## TiSe2(0001)/CoCr2O4(111)
r²SCAN+rVV10 with HSE06 band edges results
remark: this method failed a lab check: a barrier's change between two metals on one substrate
electron injection barrier: 2.30 eV
hole injection barrier: 1.55 eV

## Cu(001) on TiO2(101) (rutile type)
r²SCAN+rVV10 with HSE06 band edges results
electron injection barrier: 0.420 eV

## Rh(111) on La-ended La2SiO5(010) (X1 oxyorthosilicate structure)
r²SCAN+rVV10 with HSE06 band edges results
electron injection barrier: 2.85 eV

## Cu(111) on TiO2-terminated cubic perovskite-structured SrTiO3(001)
r²SCAN+rVV10 with HSE06 band edges results
electron injection barrier: 0.33 eV

## Cu2GeTe3(121)/YScO3(110)
r²SCAN+rVV10 with HSE06 band edges results
remark: this method failed a lab check: a barrier's change between two metals on one substrate
electron injection barrier: 3.37 eV
hole injection barrier: 2.93 eV

## PtGa2 on a Si(110) substrate
r²SCAN with HSE06 band edges results
remark: this method failed its lab check
electron injection barrier: 0.66 eV
hole injection barrier: 0.46 eV

## amorphous Zn0.9Ga0.1O1.05 on 4H-SiC
r²SCAN with hybrid band edges results
remark: a learned potential made the glass; this method failed a lab check: barrier for electrons
conduction-band offset ΔEc (Zn0.9Ga0.1O1.05 relative to 4H-SiC): -1.946 eV

## Be(0001)/CaMg2Bi2(0001)
r²SCAN+rVV10 with HSE06 band edges results
remark: this method failed a lab check: a barrier's change between two metals on one substrate
electron injection barrier: 0.847 eV

## YbIn(110)/cubic C(110)
r²SCAN+rVV10 with HSE06 band edges results
remark: this method failed a lab check: a barrier's change between two metals on one substrate
electron injection barrier: 4.19 eV
hole injection barrier: 1.12 eV

## Sn(100)/Ca4Sb2O(001)
r²SCAN+rVV10 with HSE06 band edges results
remark: this method failed a lab check: a barrier's change between two metals on one substrate
electron injection barrier: 0.786 eV
hole injection barrier: 0.579 eV

## ScSi on a GaN(10-10) substrate
r²SCAN with HSE06 band edges results
remark: this method failed its lab check
electron injection barrier: 1.00 eV
hole injection barrier: 2.15 eV

## HfGe2(010)/Sr3Sn2O7(100)
r²SCAN+rVV10 with HSE06 band edges results
remark: this method failed a lab check: a barrier's change between two metals on one substrate
electron injection barrier: 0.27 eV
hole injection barrier: 3.86 eV

## Pd(100)/TmNiSb(100)
r²SCAN+rVV10 with HSE06 band edges results
remark: this method failed a lab check: a barrier's change between two metals on one substrate; 4f levels left out
electron injection barrier: 0.234 eV
hole injection barrier: 0.149 eV

## Gd2BiO2(103)/CaGa4O7(100)
r²SCAN+rVV10 with HSE06 band edges results
remark: this method failed a lab check: a barrier's change between two metals on one substrate; 4f levels left out
electron injection barrier: 1.15 eV
hole injection barrier: 3.34 eV

## α-W(110)/K2PdCl6(111)
r²SCAN+rVV10 with HSE06 band edges results
remark: this method failed a lab check: a barrier's change between two metals on one substrate
electron injection barrier: 0.274 eV
hole injection barrier: 1.86 eV

## TiSi(001)/Si(111) interface with interstitial F, 1.95×10¹⁴ cm⁻²
r²SCAN results
remark: another sort of site lies lower; the Fermi level reaches a band edge; an idealized interface; this method failed its lab check
barrier height for electrons (ΦB,n): 0.04 eV
p-type SBH: 0.73 eV

## ErAs(100)/BaTe(100)
r²SCAN+rVV10 with HSE06 band edges results
remark: this method failed a lab check: a barrier's change between two metals on one substrate; 4f levels left out
electron injection barrier: 1.03 eV
hole injection barrier: 1.01 eV

## SrNbO3(100)/YTaO4(001)
r²SCAN+rVV10 with HSE06 band edges results
remark: this method failed a lab check: a barrier's change between two metals on one substrate
electron injection barrier: 0.69 eV
hole injection barrier: 4.94 eV

## NbCr2 on a 4H-SiC(0001) substrate
r²SCAN with HSE06 band edges results
remark: this method failed its lab check
electron injection barrier: 1.42 eV
hole injection barrier: 1.71 eV

## Cd(0001)/CsBr(110)
r²SCAN+rVV10 with HSE06 band edges results
remark: this method failed a lab check: a barrier's change between two metals on one substrate
electron injection barrier: 2.41 eV
hole injection barrier: 3.16 eV

## ZrRu2 on a diamond(100) substrate
r²SCAN with HSE06 band edges results
remark: this method failed its lab check
electron injection barrier: 3.76 eV
hole injection barrier: 1.53 eV

## Pa(110)/hexagonal MoS2(0001)
r²SCAN+rVV10 with HSE06 band edges results
remark: this method failed a lab check: a barrier's change between two metals on one substrate
electron injection barrier: 0.66 eV
hole injection barrier: 0.79 eV

## BaMoO3(111)/MgGeN2(010)
r²SCAN+rVV10 with HSE06 band edges results
remark: this method failed a lab check: a barrier's change between two metals on one substrate
electron injection barrier: 1.65 eV
hole injection barrier: 2.52 eV

## Ta(110)/Cu2CdGeSe4(001)
r²SCAN+rVV10 with HSE06 band edges results
remark: this method failed a lab check: a barrier's change between two metals on one substrate
electron injection barrier: 0.161 eV
hole injection barrier: 0.667 eV

## ML GaTe/Sn(100)
r²SCAN+rVV10 with HSE06 band edges results
remark: this method failed a lab check: a barrier's change between two contacts, against spectra
electron injection barrier: 0.643 eV
hole injection barrier: 1.479 eV

## Nb3Ga2 on diamond(001)
r²SCAN with HSE06 band edges results
remark: this method failed its lab check
electron injection barrier: 3.94 eV
hole injection barrier: 1.36 eV

## Au(111) on Na2O(110) (antifluorite structure)
r²SCAN+rVV10 with HSE06 band edges results
electron injection barrier: 1.45 eV

## NiSb(10-10)/ZrS2(0001)
r²SCAN+rVV10 with HSE06 band edges results
remark: this method failed a lab check: a barrier's change between two metals on one substrate
electron injection barrier: 0.255 eV
hole injection barrier: 1.42 eV

## Sc3FeC4 on a 4H-SiC(000-1) substrate
r²SCAN with HSE06 band edges results
remark: this method failed its lab check
electron injection barrier: 1.48 eV
hole injection barrier: 1.66 eV

## Im-3m Nb(110) on P-421m BaTe3(100)
r²SCAN+rVV10 with HSE06 band edges results
remark: this method failed a lab check: a barrier's change between two metals on one substrate
electron injection barrier: 1.06 eV
hole injection barrier: 0.318 eV

## ML MoSe2/Ru(11-20)
r²SCAN+rVV10 with HSE06 band edges results
remark: this method failed a lab check: a barrier's change between two contacts, against spectra
electron injection barrier: 0.869 eV
hole injection barrier: 0.936 eV

## Rh2Si on a Si(100) substrate, with interfacial O
r²SCAN with HSE06 band edges results
remark: this method failed its lab check
electron injection barrier: 0.59 eV
hole injection barrier: 0.53 eV